Compound & Space group & Method & Elastic constant (C11) [GPa] & Elastic constant (C12) [GPa] & Elastic constant (C13) [GPa] & Elastic constant (C22) [GPa] & Elastic constant (C23) [GPa] & Elastic constant (C33) [GPa] \\
\hline
K3Na2SnAs3 & Cmce & r2SCAN+rVV10 & 44.9 & 10.1 & 15.0 & 42.4 & 16.2 & 41.2 \\